Formula, Space group, Case, Functional, Result
copper niobium sulfide (110)/potassium lanthanum sulfide (0001), -, -, r²SCAN+rVV10 with HSE06 band edges, valence band offset ΔEv (positive if lower in KLaS2) 0.39 eV; conduction band offset ΔEc (positive if lower in KLaS2) -0.48 eV
rhombohedral IrMn3Ta2, R-3m, (11-20) facet, r2SCAN meta-GGA, surface energy 2.45 J/m²